- AuTi$_{4}$SbN$_{2}$ (P$\bar{6}$m2): r²SCAN spin polarization at E$_{F}$ 10 %
- Ir$_{2}$CaSr$_{3}$O$_{9}$ (P2$_{1}$/c): r²SCAN square root of the a-axis mean-square displacement of Ir at 298 K 0.054 Å, r.m.s. amplitude of vibration of iridium parallel to the b axis at 298 K 0.056 Å, rms thermal displacement of Ir atoms parallel to c at 298 K 0.054 Å, square root of the a-axis mean-square displacement of O at 298 K 0.090 Å, r.m.s. amplitude of vibration of oxygen parallel to the b axis at 298 K 0.094 Å, rms thermal displacement of O atoms parallel to c at 298 K 0.090 Å
- Cd$_{2}$HgSeS$_{2}$ (I$\bar{4}$m2): r2SCAN+rVV10 shear modulus μ 14 GPa, tensile modulus 40 GPa
- Zn$_{2}$MgSb$_{2}$ (P$\bar{3}$m1): r²SCAN unscreened Drude ħω_p 1.87 eV, smallest principal Drude plasma energy ħω_p 1.78 eV, energy of the lowest plasmon mode 13.91 eV, solar absorptance α$_{s}$ (opaque) 55 %, light transmittance τ$_{v}$ of a 10 nm layer 20 %, spectral width of the indefinite-permittivity range 0.00 eV
- GeSiN$_{2}$O (Cc): r²SCAN Hill-averaged shear modulus G$_{H}$ 81.92 GPa, E$_{Hill}$ 194.8 GPa, Poisson's ratio (Hill) 0.189, longitudinal acoustic velocity (polycrystalline average) 7.545 km s⁻¹, polycrystalline shear wave velocity 4.672 km s⁻¹
- BaMgIn3 (I4mm): r²SCAN interband contribution to ε$_{2}$ at 0.5 eV 44, interband contribution to ε$_{2}$ at 0.75 eV 38, interband contribution to ε$_{2}$ at 1 eV 25, interband contribution to ε$_{2}$ at 1.25 eV 33, interband contribution to ε$_{2}$ at 1.5 eV 30, interband contribution to ε$_{2}$ at 2 eV 22
- ZnYPO (R$\bar{3}$m), for T = 600 K: r²SCAN size of cubic forces relative to harmonic forces in per cent for classical thermal motion 25, four-phonon share of heat-carrying phonon scattering in per cent 14, 100 × κ$_{C}$/(κ$_{P}$ + κ$_{C}$) 7
- Co$_{3}$Te$_{4}$ (C2/m): HSE06 calculated E$_{g}$ 0.00 eV
- CH$_{7}$N$_{7}$O$_{4}$ (Pc): rev-vdW-DF2 calculated E$_{g}$ 2.30 eV
- SnZn$_{2}$SiN$_{4}$ (Pmn2$_{1}$), nitrogen monovacancy (V$_{N}$), 2a site at (0, 0.68, 0.33): r2SCAN with HSE06 band edges (+2/+1) charge transition level above the VBM 0.20 eV, (+2/+1) charge transition level below the CBM 2.35 eV, (+1/0) charge transition level above the VBM 2.52 eV, (+1/0) charge transition level below the CBM 0.03 eV
- Pt$_{2}$La$_{2}$O$_{7}$ (Fd$\bar{3}$m): GGA-PBEsol formation energy -1.99 eV per atom
- CoLa$_{3}$O$_{6}$ (Cmc2$_{1}$): r2SCAN+U and HSE06 elastic modulus c$_{44}$ 41.4 GPa, elastic modulus c$_{55}$ 38.0 GPa, elastic modulus c$_{66}$ 33.6 GPa
- KTlCo2Cl6 (C2/c): r2SCAN+U+rVV10 abs(m$_{spin}$) on Co (SOC) 2.57 μB
- TaCr$_{3}$Ag$_{2}$S$_{8}$ (Pmna): r²SCAN magnetization M 0.00 μ_B/atom
- Cu$_{2}$RhCa$_{2}$ (Immm): r²SCAN worst-axis ρ$_{0λ}$ 25.2 ×10⁻¹⁶ Ω m²
- NiRu2Al3 (P4/mmm): r²SCAN shortest Ru–Al bond length 2.53 Å, shortest Ni–Al bond length 2.54 Å
- Cu$_{2}$SiTe$_{4}$ (I$\bar{4}$2m): MACE-MPA-0 (machine-learned potential) bulk modulus K 25 GPa
- amorphous N$_{53}$Si$_{42}$O$_{5}$ (ρ = 2.909 g/cm³): r2SCAN+rVV10 (remark: a learned potential made the glass) constant-volume specific heat (harmonic approximation, 100 K) 0.160 kJ/(kg K), constant-volume specific heat (harmonic approximation, 150 K) 0.316 kJ/(kg K), constant-volume specific heat (harmonic approximation, 200 K) 0.464 kJ/(kg K), constant-volume specific heat (harmonic approximation, 250 K) 0.595 kJ/(kg K), constant-volume specific heat (harmonic approximation, 300 K) 0.705 kJ/(kg K), constant-volume specific heat (harmonic approximation, 400 K) 0.867 kJ/(kg K)
- Rh2RuO6 (P42/mnm): r²SCAN cell volume per atom 10.4 A^3/atom
- KTP-type RTP, interstitial oxygen (O$_{i}$): r2SCAN with HSE06 band edges spectral width of the emission at T = 300 K (e⁻ capture, initial q = +1) 0.85 eV
- AgCu$_{3}$La$_{3}$ (C2/m): r²SCAN average Bader charge of La 1.20 e, average Bader charge of Cu -0.92 e, average Bader charge of Ag -0.86 e
- RuFe$_{4}$Mn (F$\bar{4}$3m): r2SCAN + SOC magnetization due to electron spin 1.12 T
- CuAl (P212121): r²SCAN average Bader charge of Cu -1.21 e, average Bader charge of Al 1.21 e
- CaBiO2F (P21/m): r²SCAN vibrational frequency with the highest IR intensity 291 cm^-1, maximum IR mode intensity 825 km/mol, infrared intensity sum 3093 km/mol, highest LO frequency of the IR-active modes 661 cm^-1
- Al$_{x}$Sc$_{1-x}$B$_{2}$ (x = 0.5) (P6/mmm), random substitutional alloy: r²SCAN mean separation between nearest-neighbor aluminum and boron atoms 2.45 Å, mean separation between nearest-neighbor scandium and boron atoms 2.47 Å
- magnesium disulfate (P$\bar{1}$): r²SCAN highest LO frequency of the IR-active modes 1382 cm^-1
- SnAgPdMg (F$\bar{4}$3m): r²SCAN shortest Mg–Ag bond length 2.85 Å, shortest Mg–Pd bond length 2.85 Å, shortest Pd–Sn bond length 2.85 Å
- Al$_{2}$ZnAgSc$_{4}$ (R$\bar{3}$m): r²SCAN unscreened Drude ħω_p 3.10 eV, energy of the lowest plasmon mode 13.22 eV, plasmonic FOM (−Re ε/Im ε) at 633 nm 0.05, solar absorptance α$_{s}$ (opaque) 47 %, light transmittance τ$_{v}$ of a 10 nm layer 27 %, spectral width of the indefinite-permittivity range 0.00 eV
- potassium hexahydroxyplumbate (R$\bar{3}$): r²SCAN mean vibrational wavenumber of the K sublattice 119 cm^-1, mean vibrational wavenumber of the Pb sublattice 124 cm^-1, mean vibrational wavenumber of the O sublattice 356 cm^-1, mean vibrational wavenumber of the H sublattice 1672 cm^-1
- AlZnPS (R3m): r²SCAN temperature coefficient of the conduction band edge at 300 K (fixed lattice) -0.23 meV/K, conduction band edge shift due to zero-point motion in a fixed cell -53 meV, CBM renormalization at 300 K without thermal expansion -98 meV
- CaBaPI (R3m): PET-OMat-S+D3(BJ) (machine-learned potential) Hill-averaged shear modulus G$_{H}$ 19.28 GPa, E$_{Hill}$ 48.20 GPa, single-crystal elastic constant C11 60.51 GPa, single-crystal elastic constant C12 17.30 GPa, single-crystal elastic constant C13 20.37 GPa, single-crystal elastic constant C33 52.27 GPa
- SnPd$_{5}$ (Cmme): r²SCAN shortest Pd–Sn bond length 2.76 Å, nearest-neighbour Pd–Pd distance 2.77 Å